Compound	Space group	Theory	Remark	Result	experimental value
BrCrSe	No. 59	DFT (r2SCAN)	the magnetic order is undecided	maximum local moment m_max 2.92 μ_B; magnetization 0.46 T; energy change from FM to the most stable non-FM ordering 0.0 meV per magnetic atom	-
Sc2CN	R-3m	DFT (r2SCAN)	the magnetic order is undecided	maximum local moment m_max 0.29 μ_B; magnetization 0.10 T; magnitude of the spin polarisation P at the Fermi energy 1 %; energy change from FM to the most stable non-FM ordering 4 meV per magnetic atom	-
Ba2NaO6Os	No. 225	r2SCAN+rVV10	-	maximum local moment m_max 0.44 μ_B; magnetization 0.08 T; magnitude of the spin polarisation P at the Fermi energy 95 %; energy change from FM to the most stable non-FM ordering 12 meV per magnetic atom	saturation moment per atom 0.02 μB (double perovskite)
YbSbO4	Pnc2	hybrid DFT (HSE06)	-	maximum local moment m_max 0.98 μ_B; magnetization 0.16 T	-
FeOCl·2H2O	No. 4	DFT-PBE	-	maximum local moment m_max 3.12 μ_B; magnetization 0.00 T; energy change from FM to the most stable non-FM ordering -626 meV per magnetic atom	-
MnClF	Pmmn	r2SCAN+rVV10	-	maximum local moment m_max 4.14 μ_B; magnetization 0.00 T; energy change from FM to the most stable non-FM ordering -35.2 meV per magnetic atom	-
NiO2	Pa-3	r2SCAN+rVV10	-	maximum local moment m_max 1.59 μ_B; magnetization 0.00 T; energy change from FM to the most stable non-FM ordering -28.7 meV per magnetic atom	-
CsF6MnPd	No. 76	r2SCAN+rVV10	-	maximum local moment m_max 3.20 μ_B; magnetization 0.16 T; energy change from FM to the most stable non-FM ordering -25 meV per magnetic atom	-